DFT results

1. L10 FeNi [P4/mmm, No. 123], [001], [100] shear strain component = +3.6%: EAM (force field) min. optical phonon freq. at Γ (imag. as negative) 192.7 cm⁻¹
2. Mg$_{2}$O$_{3}$Pb [Immm, No. 71]: MACE-MPA-0 (machine-learned potential) min. optical phonon freq. at Γ (imag. as negative) -126.7 cm⁻¹
3. CNTa$_{2}$ [P3m1, No. 156], under biaxial strain of -3% in the (0001) plane: hybrid DFT (HSE06) min. optical phonon freq. at Γ (imag. as negative) 73.15 cm⁻¹
4. beta-InSe [P6$_{3}$/mmc, No. 194], at 1 GPa: r2SCAN+D3(BJ) min. optical phonon freq. at Γ (imag. as negative) 20.79 cm⁻¹